First-principles data

## Sr2InSnO6 [P21/c, No. 14]
r²SCAN results
Fermi-level DOS including spin-orbit effects: 0.67 per eV per atom

## CuMnNpS4 [Imma, No. 74]
r²SCAN results
Fermi-level DOS including spin-orbit effects: 0.28 per eV per atom

## Ca2PdAu3Zn4 [P-4m2, No. 115]
r²SCAN results
Fermi-level DOS including spin-orbit effects: 0.39 per eV per atom

## Hf4Ir2Cu3 [P-3m1, No. 164]
r²SCAN results
Fermi-level DOS including spin-orbit effects: 0.55 per eV per atom
cohesion energy calculated with SO coupling: 5.89 eV atom⁻¹

## SrPdCuSb2 [P4/nmm, No. 129]
r²SCAN results
Fermi-level DOS including spin-orbit effects: 0.34 per eV per atom

## YMg14Sb [Amm2]
r²SCAN results
Fermi-level DOS including spin-orbit effects: 0.39 per eV per atom

## TiTaZn4 [Pmmm, No. 47]
r²SCAN results
Fermi-level DOS including spin-orbit effects: 0.49 per eV per atom
cohesion energy calculated with SO coupling: 3.13 eV atom⁻¹

## La2RhPt7Ge [Amm2, No. 38]
r²SCAN results
Fermi-level DOS including spin-orbit effects: 0.46 per eV per atom

## NiIrSn2 [P-3m1, No. 164]
r²SCAN results
Fermi-level DOS including spin-orbit effects: 0.45 per eV per atom

## Y2Fe2Ir3B4 [Fmmm, No. 69]
r²SCAN results
Fermi-level DOS including spin-orbit effects: 0.37 per eV per atom
cohesion energy calculated with SO coupling: 6.20 eV atom⁻¹

## Ca3AuSi2 [P21/c]
r²SCAN results
Fermi-level DOS including spin-orbit effects: 0.35 per eV per atom

## Pd7Te3 [C2/m, No. 12]
r²SCAN results
Fermi-level DOS including spin-orbit effects: 0.58 per eV per atom

## ErNi4Au [F-43m]
r²SCAN results
remark: 4f levels left out
Fermi-level DOS including spin-orbit effects: 0.86 per eV per atom

## Zr3Te [I-4, No. 82]
r²SCAN results
Fermi-level DOS including spin-orbit effects: 0.70 per eV per atom

## Cs5RbAu2O [I4mm, No. 107]
r²SCAN results
Fermi-level DOS including spin-orbit effects: 0.76 per eV per atom

## Sc2Pt9Bi [P4/mmm, No. 123]
r²SCAN results
Fermi-level DOS including spin-orbit effects: 0.47 per eV per atom

## HfCo2Sn2 [Pmmn]
r²SCAN results
Fermi-level DOS including spin-orbit effects: 0.28 per eV per atom

## Nb2PdAu [P4/mmm, No. 123]
r²SCAN results
Fermi-level DOS including spin-orbit effects: 0.64 per eV per atom

## Fe2Am2O3Se2 [I4/mmm, No. 139]
r²SCAN results
Fermi-level DOS including spin-orbit effects: 0.82 per eV per atom

## Sr2Pt4GeSb3 [P-4m2]
r²SCAN results
Fermi-level DOS including spin-orbit effects: 0.46 per eV per atom

## LiWPt6 [P4/mmm, No. 123]
r²SCAN results
Fermi-level DOS including spin-orbit effects: 0.56 per eV per atom
cohesion energy calculated with SO coupling: 5.38 eV atom⁻¹

## MnAgAu2 [Fm-3m]
r²SCAN results
Fermi-level DOS including spin-orbit effects: 0.31 per eV per atom

## Zr5GaSn2 [I4/mcm]
r²SCAN results
Fermi-level DOS including spin-orbit effects: 0.81 per eV per atom

## Ca3Ag2Au2 [Cmmm, No. 65]
r²SCAN results
Fermi-level DOS including spin-orbit effects: 0.44 per eV per atom